Calculated properties

Na2LiYF6 in P21/c by r2SCAN meta-GGA => volume of the unit cell 255.0 Å³, number of atoms in the cell 20, volume per atom 12.75 Å³
LaCu3Pt2 in P6/mmm by DFT (PBEsol) => volume of the unit cell 98.58 Å³, number of atoms in the cell 6
Au₃Cu in I4/mmm by HSE06 hybrid DFT => volume of the unit cell (Z = 2) 130.5 Å³
Li₃ScO₃ in R3̄ by r2SCAN+rVV10 => volume of the unit cell (hexagonal axes) 397.7 Å³, number of atoms in the cell 42, volume per atom 9.470 Å³